DFT results

| Compound | Symmetry | Method | Remark | Result |
|---|---|---|---|---|
| Li2Al2S3Se | C2 | PET-OMat-S+D3(BJ) (machine-learned potential) | - | unit cell volume 318.8 Å³; number of formula units Z 2; volume per atom 19.93 Å³ |
| Ga2Al3PAs4 | Imm2 | DFT (PBEsol) | - | unit cell volume 446.1 Å³; number of formula units Z 2 |
| Co3Pt2Fe3 | R-3m | EAM (force field) | - | unit cell volume (hexagonal axes, 24 atoms) 277.9 Å³ |
| ZrIr2Co | P4/mmm | DFT (PBEsol) | - | unit cell volume (Z = 1) 57.35 Å³ |
| MgZrNi4 | F-43m | r2SCAN meta-GGA | - | unit cell volume (24 atoms) 314.8 Å³ |
| alpha-tantalum | - | r2SCAN meta-GGA | - | unit cell volume (2 atoms) 36.17 Å³ |
| PtSnSe3 | C2/m | rev-vdW-DF2 | - | unit cell volume (Z = 4) 536.2 Å³; volume per atom 26.81 Å³ |
| NaOs2Si2 | I4/mmm | r2SCAN meta-GGA | - | unit cell volume 163.9 Å³; number of atoms in the cell 10; volume per atom 16.39 Å³ |
| lithium bismuthate (LiBiO3) | C2/m | DFT (PBEsol) | - | unit cell volume (Z = 4) 272.4 Å³ |
| La2RhNiB2N2 | P-4m2 | DFT (PBEsol) | - | unit cell volume 105.1 Å³; number of atoms in the cell 8 |
| MgTiRhGa | F-43m | LAK | - | unit cell volume (16 atoms) 246.2 Å³ |
| WVTe4 | Amm2 | rVV10 | - | unit cell volume 320.0 Å³; number of atoms in the cell 12; volume per atom 26.67 Å³ |
| MgNiCuSn | F-43m | BEEF-vdW | - | unit cell volume (16 atoms) 251.9 Å³; volume per atom 15.74 Å³ |
| sulfur trioxide (SO3) | Pnna | DFT (PBEsol) | - | unit cell volume 136.0 Å³; number of atoms in the cell 16; volume per atom 8.497 Å³ |
| ordered Zr0.5Ti0.5O2 | Pc | PET-OMat-S (machine-learned potential) | - | unit cell volume (12 atoms) 134.6 Å³ |
| CaCu2O3 | Cmmm | r2SCAN meta-GGA | - | unit cell volume (Z = 2) 142.2 Å³ |
| CsAgF2 | P4/mmm | PBE+D3 | - | unit cell volume 87.59 Å³; number of formula units Z 1 |
| K2NiF4-type La2NiO4 | - | MACE-MPA-0 (machine-learned potential) | not the ground state | unit cell volume 190.1 Å³; number of atoms in the cell 14 |
| K2PdSe2 | Immm | DFT (PBE) | - | unit cell volume 280.6 Å³; number of formula units Z 2; volume per atom 28.06 Å³ |
| Au2Bi3 | P6_3/mmc | r2SCAN meta-GGA | - | unit cell volume 274.6 Å³; number of atoms in the cell 10 |
| NaAgO2 | C2/c | r2SCAN meta-GGA | - | unit cell volume 237.1 Å³; number of atoms in the cell 16 |
| delta-lithium aluminate | - | TPSS | - | unit cell volume (16 atoms) 125.9 Å³ |
| TiZrCoSi2 | F222 | DFT (PBEsol) | doubtful: it relaxed to a cell whose proportions differ from the given one's by over 8% | unit cell volume (20 atoms) 299.1 Å³; volume per atom 14.95 Å³ |
| RbSiON | Iba2 | r2SCAN meta-GGA | - | unit cell volume 476.5 Å³; number of formula units Z 8; volume per atom 14.89 Å³ |